We ran r2SCAN+U on CoGaTeO6 (No. 102) (T/K = 600) and found that its lattice thermal conductivity (a) is 12 W/(m K), its lattice thermal conductivity (b) is 12 W/(m K) and its lattice thermal conductivity (c) is 15 W/(m K).
We ran r2SCAN+rVV10 on Ba2ICl3 (No. 115) and found that its formation energy is -2.72 eV/atom.
We ran r2SCAN+rVV10 on Ni(111) on Sr-ended SrZrO3(101) (orthorhombic perovskite structure) (remark: this method failed a lab check: a work of adhesion's change between two substrates) and found that its work of separation is 1.37 J/m², its work of adhesion (at most twice the metal's surface energy) is 1.37 J/m² and its contact angle is 116 degrees.
We ran r2SCAN with HSE06 band edges on Cl on S's site in CdBeS2 (I-42d) (remark: further charges may be stable) and found that its transition level above valence band (+1/-1) is 3.12 eV and its transition level below conduction band (+1/-1) is 0.41 eV.
We ran r2SCAN+rVV10 on Re2S2SeTe (Pm) and found that its volume is 20.5 Å³/atom.
When GaAlAsSb (No. 156) is calculated with GGA-PBEsol, the lowest optical phonon at the zone centre (negative if imaginary) is 33.48 cm⁻¹.
We ran r²SCAN on MgNi2In2 (No. 164) and found that its interband ε2 (3 eV) is 14 and its interband ε2 (5 eV) is 7.7.
We ran r²SCAN on Cu8In6RhSnO16 (No. 1) and found that its bulk modulus is 133 GPa.